Task: estimate the SevenNet-0 (machine-learned potential) result for CoNi3Al4 (Im-3m).
Answer: cell volume (16 atoms) 191.0 Å³ and volume per atom 11.94 Å³

Q: What does PBE give for InGaAlN3 (Cc, monoclinic)?
A: The cell volume (24 atoms) is 302.7 Å³.

Q: What does r²SCAN give for Pd9Sn2Te (P4/mmm, tetragonal)?
A: The cell volume (12 atoms) is 195.4 Å³.

Task: estimate the HSE12 result for La4S2TeSeH4 (C2/m).
Answer: cell volume (Z = 2) 468.3 Å³

Q: What does PBE+D3(BJ) give for TeCrO6 (Pm, monoclinic)?
A: The cell volume is 114.8 Å³, the number of formula units Z is 1 and the volume per atom is 14.35 Å³.

Q: What does r²SCAN give for LiMnSb (P4/nmm)?
A: The cell volume is 126.0 Å³, the number of formula units Z is 2 and the volume per atom is 21.00 Å³.

Q: What does PET-OMat-S (machine-learned potential) give for Zr2NbCN2 (P-3m1, trigonal)?
A: The cell volume (6 atoms) is 72.20 Å³.

Task: estimate the r2SCAN+rVV10 result for SrPdSb (Pnma, orthorhombic).
Answer: cell volume 294.0 Å³ and number of formula units Z 4

Task: estimate the r²SCAN result for GaTaO2 (Cmcm).
Answer: cell volume (64 atoms) 919.7 Å³

Q: What does r2SCAN+D4 give for alpha-gallium germanium telluride?
A: The cell volume (hexagonal axes, 18 atoms) is 501.1 Å³ and the volume per atom is 27.84 Å³.

Task: estimate the r²SCAN result for Na2MgCl4 (Pbam, orthorhombic).
Answer: cell volume (Z = 2) 310.5 Å³

Task: estimate the r²SCAN result for TiVSi4 (F222, orthorhombic).
Answer: cell volume 317.2 Å³, number of atoms in the cell 24 and volume per atom 13.21 Å³